First-principles data

Q: What does r2SCAN+rVV10 give for AcBi₂Na₃S₆ in C2/m, #12?
A: The mean atomic volume is 24.6 Å³ per atom.

Task: estimate the r2SCAN result for NaScTe₂ in P4̄2₁m, #113 (using the ScAgTe₂ cell parameters).
Answer: lowest zone-center optical phonon frequency (negative if imaginary) -71.71 cm⁻¹